DFT results

Within r2SCAN+rVV10, C14H8Cu2N14 (space group P21/c) is found to have a nearest-neighbour C–H distance of 1.08 Å, a nearest-neighbour C–N distance of 1.17 Å and a nearest-neighbour Cu–N distance of 1.95 Å.

BaCo2Ga3Al6 (space group P6/mmm, no. 191) was studied in DFT (r2SCAN), where its nearest-neighbour Co–Ga distance equals 2.28 Å, its nearest-neighbour Co–Al distance equals 2.54 Å and its nearest-neighbour Ba–Al distance equals 3.55 Å.

Within DFT (r2SCAN), YMg2Zn (space group Cmcm, no. 63) is found to have a nearest-neighbour Mg–Zn distance of 2.77 Å and a nearest-neighbour Y–Zn distance of 3.07 Å.

GdCo2B2C (space group I4/mmm, no. 139) was studied in DFT (r2SCAN), where its nearest-neighbour B–C distance equals 1.50 Å, its nearest-neighbour Co–B distance equals 2.09 Å and its nearest-neighbour Gd–C distance equals 2.50 Å.

Rh2Ir7 (space group P-31m, no. 162) was studied in DFT (r2SCAN), where its first-neighbor distance r(Ir–Ir) equals 2.70 Å and its nearest-neighbour Rh–Ir distance equals 2.71 Å.

Within r2SCAN+U, Rb2Tl3PuO6 (space group C2/m) is found to have a nearest-neighbour Pu–O distance of 1.94 Å, a nearest-neighbour Tl–O distance of 2.46 Å and a nearest-neighbour Rb–O distance of 2.80 Å.

Within r2SCAN+U, CoPtRuO6 (space group P-31c, no. 163) is found to have a nearest-neighbour Ru–O distance of 1.95 Å, a nearest-neighbour Pt–O distance of 1.98 Å and a nearest-neighbour Co–O distance of 2.08 Å.

Within DFT (r2SCAN), Sc4CoSn (space group C2/c, no. 15) is found to have a nearest-neighbour Sc–Co distance of 2.60 Å and a nearest-neighbour Sc–Sn distance of 3.02 Å.

AuGeTe3 (space group C2/m, no. 12) was studied in r2SCAN+rVV10, where its nearest-neighbour Ge–Te distance equals 2.64 Å and its nearest-neighbour Au–Te distance equals 2.70 Å.

Sc2TaFe (space group Imm2, no. 44) was studied in DFT (r2SCAN), where its nearest-neighbour Ta–Fe distance equals 2.43 Å and its nearest-neighbour Sc–Fe distance equals 2.72 Å.

MgZnSe2 (space group R3m, no. 160) was studied in r2SCAN+rVV10, where its nearest-neighbour Zn–Se distance equals 2.44 Å and its nearest-neighbour Mg–Se distance equals 2.53 Å.

La2MgRh3Si4 (space group P-4m2) was studied in DFT (r2SCAN), where its nearest-neighbour Rh–Si distance equals 2.43 Å, its nearest-neighbour Mg–Si distance equals 2.60 Å and its nearest-neighbour La–Si distance equals 3.22 Å.

Within DFT (r2SCAN), Mg3Ag4Al (space group R-3m) is found to have a nearest-neighbour Ag–Al distance of 2.77 Å and a nearest-neighbour Mg–Ag distance of 2.79 Å.

LiSrEuTeO6 (space group Pc, no. 7) was studied in DFT (r2SCAN), where its nearest-neighbour Te–O distance equals 1.92 Å, its nearest-neighbour Li–O distance equals 2.08 Å, its nearest-neighbour Eu–O distance equals 2.33 Å and its nearest-neighbour Sr–O distance equals 2.48 Å.

Pt2VAl (space group P4/mmm, no. 123) was studied in DFT (r2SCAN), where its nearest-neighbour Pt–Al distance equals 2.61 Å and its nearest-neighbour Pt–V distance equals 2.79 Å.

Within r2SCAN+rVV10, WZ indium phosphide is found to have a nearest-neighbour In–P distance of 2.55 Å.

Within r2SCAN+rVV10, In4SnS4 (space group Pa-3, no. 205) is found to have a nearest-neighbour In–S distance of 2.49 Å and a nearest-neighbour In–Sn distance of 2.78 Å.

TiAuIn (space group P63/mmc) was studied in DFT (r2SCAN), where its nearest-neighbour Au–In distance equals 2.69 Å and its first-neighbor distance r(Ti–Ti) equals 3.00 Å.

SrBi2Te4 (space group R-3m, no. 166) was studied in r2SCAN+rVV10, where its nearest-neighbour Bi–Te distance equals 3.07 Å and its nearest-neighbour Sr–Te distance equals 3.29 Å.

Within DFT (r2SCAN), HoMn2 (space group Fd-3m) is found to have a first-neighbor distance r(Mn–Mn) of 2.75 Å and a nearest-neighbour Ho–Mn distance of 3.23 Å.

Within DFT (r2SCAN), AgZr4S8 (space group F-43m) is found to have a nearest-neighbour Ag–S distance of 2.47 Å and a nearest-neighbour Zr–S distance of 2.56 Å.

Rb2ZnI4 (rubidium tetraiodozincate) (space group P21/m, no. 11) was studied in r2SCAN+rVV10, where its nearest-neighbour Zn–I distance equals 2.60 Å and its nearest-neighbour Rb–I distance equals 3.60 Å.

Within DFT (r2SCAN), K2SmYO4 (space group P2/m, no. 10) is found to have a nearest-neighbour Y–O distance of 2.31 Å, a nearest-neighbour Sm–O distance of 2.36 Å and a nearest-neighbour K–O distance of 2.78 Å.

Within DFT (r2SCAN), Y8MnIn3 (space group P63mc) is found to have a nearest-neighbour Y–Mn distance of 2.94 Å and a nearest-neighbour Y–In distance of 3.08 Å.

Within DFT (r2SCAN), La2Zr3Si4 (space group P21/c, no. 14) is found to have a first-neighbor distance r(Si–Si) of 2.55 Å, a nearest-neighbour Zr–Si distance of 2.75 Å and a nearest-neighbour La–Si distance of 3.02 Å.

Within r2SCAN+rVV10, Ba3TeS2 (space group Immm) is found to have a nearest-neighbour Ba–S distance of 3.16 Å and a nearest-neighbour Ba–Te distance of 3.33 Å.

Hf2Mn3Si4 (space group P21/c) was studied in DFT (r2SCAN), where its nearest-neighbour Mn–Si distance equals 2.39 Å, its first-neighbor distance r(Si–Si) equals 2.41 Å and its nearest-neighbour Hf–Si distance equals 2.66 Å.

PdCu2Au (space group I4/mmm, no. 139) was studied in DFT (r2SCAN), where its nearest-neighbour Cu–Au distance equals 2.64 Å and its nearest-neighbour Pd–Cu distance equals 2.64 Å.

Within DFT (r2SCAN), Ba2YHO3 (space group P4/nmm, no. 129) is found to have a nearest-neighbour Y–O distance of 2.17 Å, a nearest-neighbour Ba–O distance of 2.50 Å and a nearest-neighbour Y–H distance of 2.58 Å.

MgWRh2 (space group P4/mmm, no. 123) was studied in DFT (r2SCAN), where its nearest-neighbour W–Rh distance equals 2.68 Å and its nearest-neighbour Mg–Rh distance equals 2.73 Å.

Within r2SCAN+U, FeHf(SO4)3 (space group Cc) is found to have a nearest-neighbour S–O distance of 1.44 Å, a nearest-neighbour Hf–O distance of 2.04 Å and a nearest-neighbour Fe–O distance of 2.09 Å.

TlBi4F13 (space group I-4, no. 82) was studied in DFT (r2SCAN), where its nearest-neighbour Bi–F distance equals 2.18 Å and its nearest-neighbour Tl–F distance equals 2.66 Å.